Computed values

Rb2Li2OBr2 (space group #139) | MACE-MPA-0 (machine-learned potential) | heat of formation -1.57 eV/atom
Ca2MnPt4Ge3 (space group #115) | r²SCAN | heat of formation -0.84 eV/atom
TaCo4Au (space group #216), FM ordering | HSE (remark: doubtful: it includes the strain energy of another functional's geometry) | heat of formation -0.04 eV/atom
ferroelectric Sn2P2S6 | r2SCAN+rVV10 | heat of formation -0.43 eV/atom
LaCoSi2 (space group #63) | vdW-DF-C09 (remark: doubtful: it includes the strain energy of another functional's geometry) | heat of formation -0.75 eV/atom
LaOsSi2 (space group #11) | r²SCAN | heat of formation -0.79 eV/atom
Ta4V3 (space group P6/mmm) | PET-OMAD-S (machine-learned potential) | heat of formation -0.02 eV/atom
akimotoite (MgSiO3) (space group R-3) | r²SCAN | heat of formation -2.96 eV/atom; vs experiment: formation enthalpy = -1509 kJ/mol, or -3.128 eV/atom (akimotoite, 298 K)
YbRhGaGe (space group #62) | r²SCAN | heat of formation -0.78 eV/atom
Ti2NbS6 (space group C2/m) | r2SCAN+rVV10 | heat of formation -1.39 eV/atom
rock-salt CdTe (space group #225) | r2SCAN+rVV10 | heat of formation -0.40 eV/atom; vs experiment: CdTe (F-43m): formation enthalpy = -92.47 kJ/mol
V36CrRh17C18 (space group P-6m2), no spin | r²SCAN | heat of formation -0.53 eV/atom
KRbNa2Cd2Te4 (space group #21) | vdW-DF-cx | heat of formation -0.82 eV/atom
YMnBO5 (space group #15) | r2SCAN+U | heat of formation -2.79 eV/atom
ZnMnZrS4 (space group #74) | r²SCAN | heat of formation -1.32 eV/atom
KSrAsO4·8H2O (space group #109) | r²SCAN | heat of formation -1.34 eV/atom
full-Heusler Mn2TiAl | r²SCAN | heat of formation -0.30 eV/atom
LuScIn (space group #129) | AM05 (remark: doubtful: it includes the strain energy of another functional's geometry) | heat of formation -0.29 eV/atom
Hg3CdSe2Te2 (space group #160) | HSE | heat of formation -0.38 eV/atom
SmZnGa (space group #194) | r²SCAN | heat of formation -0.65 eV/atom
Sr4Ag3Bi8 (space group #115) | r2SCAN+rVV10 | heat of formation -0.48 eV/atom
Ga7P5Sb2 (space group #160) | HSE | heat of formation -0.37 eV/atom
Na2LiPuI6 (space group #146) | r2SCAN+rVV10 | heat of formation -1.40 eV/atom
La3BeAlS7 (space group #173) | r²SCAN | heat of formation -2.00 eV/atom